## FeAmTeO6 (space group P-31c)
r²SCAN+U results
electrons per atom (filled shells, Te 5s): 0.7
band centre from the valence band top (filled shells, Te 5s): -10.78 eV
electrons per atom (filled shells, Te 5p): 1.2
band centre from the valence band top (filled shells, Te 5p): -6.83 eV
electrons per atom (filled shells, O 2p): 5.0
band centre from the valence band top (filled shells, O 2p): -4.05 eV

## Sc2AgAu (space group P4/mmm)
DFT-r2SCAN results
electrons per atom (filled shells, Sc 3d): 1.9
band centre from the Fermi level (filled shells, Sc 3d): -2.09 eV
electrons per atom (filled shells, Ag 4d): 9.7
band centre from the Fermi level (filled shells, Ag 4d): -5.40 eV
electrons per atom (filled shells, Au 5d): 9.6
band centre from the Fermi level (filled shells, Au 5d): -5.17 eV

## monoclinic Au₉Pt₃La (space group C2/m)
DFT-r2SCAN results
electrons per atom (filled shells, Au 5d): 9.7
band centre from the Fermi level (filled shells, Au 5d): -4.29 eV

## tetragonal Ga₂MgCa₃ (space group P4/mmm)
DFT-r2SCAN results
electrons per atom (filled shells, Ga 4s): 1.6
band centre from the Fermi level (filled shells, Ga 4s): -5.83 eV
electrons per atom (filled shells, Ga 4p): 2.9
band centre from the Fermi level (filled shells, Ga 4p): -1.41 eV